First-principles data

Hf2RuGa2 (space group P4/mbm) by r2SCAN -> formation enthalpy -0.62 eV/atom
Cs$_{3}$NpO$_{2}$Cl$_{4}$ (space group C2/c, no. 15) by r2SCAN+rVV10 -> formation enthalpy -2.60 eV/atom [experiment: Cs3NpO2Cl4 (phase not stated): formation enthalpy -2449.1 kJ/mol (298.15 K)]
Sr$_{2}$CaP$_{2}$ (space group Ibam, no. 72) by r2SCAN+rVV10 -> formation enthalpy -1.26 eV/atom
FeO₈SnSr₄ (space group No. 123) by r2SCAN+U -> formation enthalpy -2.60 eV/atom
Bi2InS4Cl (space group C2/m) by MACE-MPA-0+D3(BJ) (machine-learned potential) -> formation enthalpy -0.72 eV/atom
Ga$_{4}$N$_{2}$PAs (space group R3m, no. 160) by r2SCAN -> formation enthalpy -0.22 eV/atom
Ba$_{2}$GaUO$_{6}$ (space group Fm$\bar{3}$m, no. 225) by r2SCAN+U -> formation enthalpy -3.15 eV/atom
PtAlO$_{2}$ (space group R$\bar{3}$m, no. 166) by SevenNet-0 (machine-learned potential) -> formation enthalpy -1.93 eV/atom
Ti$_{3}$ZrO (space group Pm$\bar{3}$m, no. 221) by HSE06 -> formation enthalpy -1.08 eV/atom
scheelite-type BaWO4 (space group I41/a) by PBE+D3 -> formation enthalpy -2.70 eV/atom [experiment: formation enthalpy -407 kcal/mol, or -2.94 eV/atom (298 K)]
BaFe$_{2}$(P$_{2}$O$_{7}$)F$_{2}$ (space group Pmmn, no. 59) by r2SCAN+U -> formation enthalpy -2.68 eV/atom
NiTeF$_{6}$ (space group R$\bar{3}$, no. 148) by r2SCAN+U -> formation enthalpy -2.16 eV/atom
Ag$_{5}$In (space group P$\bar{6}$m2, no. 187) by LDA -> formation enthalpy 0.03 eV/atom
Cs3PtO4 (space group I4/mmm) by r2SCAN -> formation enthalpy -1.21 eV/atom
Co$_{3}$Ni$_{3}$Sn$_{2}$ (space group Pm, no. 6) by HSE06 (remark: doubtful: it includes the strain energy of another functional's geometry) -> formation enthalpy -0.08 eV/atom
rubidium monosilicide (RbSi) (space group I4$_{1}$/acd, no. 142) by r2SCAN -> formation enthalpy -0.11 eV/atom
SrAg2Zn4 (space group I4/mmm) by r2SCAN -> formation enthalpy -0.16 eV/atom
Mn2CoNi2 (space group C2/m) by r2SCAN -> formation enthalpy -0.12 eV/atom
Sb2SiS5 (space group C2) by r2SCAN+rVV10 -> formation enthalpy -0.42 eV/atom
GdAuTe$_{2}$ (space group P$\bar{4}$2$_{1}$m, no. 113) by r2SCAN+rVV10 -> formation enthalpy -0.99 eV/atom
Sr2La3CoFe4O15 (space group R3m) by r2SCAN+U -> formation enthalpy -2.53 eV/atom
RbLiOs$_{2}$O$_{8}$ (space group C2/m, no. 12) by r2SCAN -> formation enthalpy -1.35 eV/atom
MgZn2-type KAu$_{2}$ by r2SCAN -> formation enthalpy -0.34 eV/atom
TlCd$_{2}$NpO$_{6}$ (space group R3, no. 146) by r2SCAN -> formation enthalpy -1.77 eV/atom
Ba$_{2}$LaMoO$_{6}$ (space group P2$_{1}$/c, no. 14) by r2SCAN+U -> formation enthalpy -2.99 eV/atom
Ca$_{6}$SiGeN$_{6}$ (space group R3, no. 146) by PET-OMAD-S (machine-learned potential) -> formation enthalpy -1.10 eV/atom
CuTi$_{2}$O$_{5}$ (space group C2/c, no. 15) by r2SCAN+U -> formation enthalpy -2.62 eV/atom
BaMgTaN$_{3}$ (space group Cmcm, no. 63) by r2SCAN -> formation enthalpy -1.32 eV/atom
HfZrMo$_{2}$Si$_{2}$ (space group Pmn2$_{1}$, no. 31) by vdW-DF-cx (remark: doubtful: it includes the strain energy of another functional's geometry) -> formation enthalpy -0.73 eV/atom
IrPd$_{14}$Ge$_{5}$Te$_{6}$ (space group Cm, no. 8) by r2SCAN -> formation enthalpy -0.39 eV/atom
LiAl$_{2}$SbTe$_{2}$ (space group I$\bar{4}$m2, no. 119) by r2SCAN+D4 -> formation enthalpy -0.62 eV/atom
TaNb5C3Se6 (space group Cm) by rVV10 -> formation enthalpy -0.76 eV/atom